Computed values

compound; space group; theory; remark; result; measured
cubic CuAl; No. 198; r²SCAN; elastically unstable; density 5.64 g/cm³; CuAl (body-centered orthorhombic): density = 5.13 g/cm³
orthorhombic BaFeF4; No. 36; r2SCAN+U; without LO-TO splitting; highest zone-center phonon 484 cm-1; -